First-principles data

NaAl4W3Re4O27 in P21, wavelength: 633, thickness: 10 by r²SCAN -> polarization-dependent reflectance difference (633 nm) 72 points, mean absorption cross section per unit volume of a small sphere in water at wavelengths from 400 to 700 nm 2.7 μm² per μm³, mean absorption cross section per unit volume of a small sphere in water at wavelengths from 700 to 1350 nm 43.3 μm² per μm³, mean interband contribution to Im ε between 800 and 2500 nm 8.9